First-principles data

YAu₃Ga₃ (space group No. 11) / r²SCAN / small-sphere absorption in water over the 400–700 nm range 14 μm²/μm³ / small-sphere absorption in water over the 700–1350 nm range 4.3 μm²/μm³
SiS₂F₁₂ (space group No. 148) / optB86b-vdW / formation energy -2.2 eV atom⁻¹
Cu2O (space group Pn-3m), vacancy of Cu next to a vacancy of O / HSE06 (remark: the host may rearrange around v_Cu(0)) / binding energy E_b (Fermi level at the valence band maximum, > 0 is attractive) -0.08 eV / binding energy E_b (neutral pair from neutral constituents, > 0 is attractive) -0.08 eV
AgInP2O7 (space group P21/c), (100) surface, ending in O over O and P, from the bulk band edges / HSE06 / surface ionisation energy 8.3 eV
Mg₈Cd₇ZnTe₄Se₁₂(012) surface (space group No. 1) / r²SCAN / γ_surf 0.4 J m⁻²
RbKPb2As2 (space group P3m1), neutral Li interstitial, 24-atom cell / r²SCAN / largest displacement magnitude among host-lattice atoms 0.288 Å
ZnSn(SO₄)₃ (space group No. 161) / r²SCAN / energy above the convex hull 0.0 meV/atom / cohesive energy 4.30 eV atom⁻¹ / ρ 3.36 g cm⁻³ / DFT+SOC formation energy -1.494 eV atom⁻¹
Nd2Pt3Sn5 (space group Cmc21), (100) surface / r²SCAN / work function Φ 4.0 eV
YMgInS₄ (space group No. 74), hole carriers / r²SCAN + SOC (remark: The undoped crystal's own electrons and holes change the coefficient by 10 μV/K or more up to 10¹⁸ per cm³ at 900 K, and the second set's often at heavier doping and lower temperature too. Those values hang on the gap, and on giving electrons and holes the same relaxation time. r2SCAN usually makes a gap too narrow. HSE06 gives these bands a gap of 1.69 eV) / thermoelectric power at 900 K and a carrier density of 1e+18 cm⁻³ 737 μV/K / thermoelectric power at 900 K and a carrier density of 1e+19 cm⁻³ 557 μV/K / thermoelectric power at 900 K and a carrier density of 1e+20 cm⁻³ 361 μV/K / thermoelectric power at 900 K and a carrier density of 1e+21 cm⁻³ 174 μV/K
Sc2WMoC3 (space group Cm) / r²SCAN / density of states at the Fermi level 0.29 per eV per atom
BaZrO3 (space group P63/mmc) / HSE06 / calculated band gap 4.6 eV; vs experimental value: BaZrO3 (cubic perovskite, Pm-3m): band gap 5.3 eV
Fm-3m Au(111) on Fm-3m ThSe(100), fit 2 / r²SCAN+rVV10 / work of separation W_sep 1.91 J m⁻² / shortest nearest-neighbour distance across the interface 2.90 Å / contact potential difference Φ(film) − Φ(substrate) 2.54 eV
BaCa₂MgCl₈ (space group No. 10) / r²SCAN+rVV10 / nearest-neighbour Mg–Cl distance 2.49 Å / nearest-neighbour Ca–Cl distance 2.72 Å / nearest-neighbour Ba–Cl distance 2.99 Å
amorphous 78SiO₂·9.9P₂O₅·12.1GeO₂ / r²SCAN+rVV10 (remark: a learned potential made the glass) / site-averaged Ge Born charge 3.33 e / site-averaged O Born charge -1.57 e / site-averaged P Born charge 3.42 e / site-averaged Si Born charge 3.25 e
Sn₂(BF₄)F₃ (space group No. 62) / r²SCAN+rVV10 (remark: without LO-TO splitting) / highest phonon wavenumber at q = 0 (without LO–TO splitting) 1072 cm-1
WCo7 (space group Fm-3m), +2% biaxial strain in the (001) plane / r²SCAN / average volume per atom 11 A^3/atom
NaGd₂WO₆ (space group No. 12) / r²SCAN+U shifted to the HSE06 gap / calculated absorption threshold measured from the band-gap energy 0.51 eV / threshold energy for direct absorption of 10 per micrometer 4.40 eV / optical absorption coefficient for vertical transitions at a wavelength of 589 nm 0.83 per μm / ideal solar cell efficiency η (thickness L = 0.5 μm, direct absorption) 12.0 %
Ce (111)–K-ended KMgF₃ (001) interface / r²SCAN+rVV10 (remark: this method failed a lab check: a work of adhesion's change between two substrates) / work of separation W_sep 0.45 J m⁻² / work of adhesion (lesser of the work of separation and twice the metal surface energy) 0.45 J m⁻² / contact angle 133 deg
Hg₄BeSe₅ (space group No. 82), vanadium-for-Hg substitution, growth conditions giving the lowest defect formation energy / r²SCAN+rVV10 with HSE06 band edges (remark: further charges may be stable) / E_form (E_F at midgap) 0.48 eV
La5IrAu2 (space group Pbam) / r²SCAN / electronic density of states N(E_F) with SO coupling 0.99 per eV per atom
W₂NiIr (space group No. 47) / r²SCAN / small-sphere absorption in water over the 400–700 nm range 9.6 μm²/μm³ / small-sphere absorption in water over the 700–1350 nm range 3.5 μm²/μm³
Y₄Te₃ (space group No. 220) / r²SCAN+rVV10 / mean Bader charge on yttrium atoms 1.33 e / mean Bader charge on tellurium atoms -1.78 e
TiNbZn (space group No. 129) / r²SCAN / ε_1 at 633 nm -9.5 / imaginary dielectric function ε_2(633 nm) 23
LaSc₀.₂₅Pd₀.₇₅O₃ (space group No. 62), configurationally random alloy / r²SCAN / formation energy -2.6 eV atom⁻¹